Simulation summary

K2InTiCl6 in R-3
functional: GGA-PBEsol
conventional cell volume (hexagonal axes, 30 atoms): 860.6 Å³

RbLaMgSe3 in Cmcm
functional: r2SCAN+rVV10
unit cell volume: 763.0 Å³
number of atoms in the cell: 24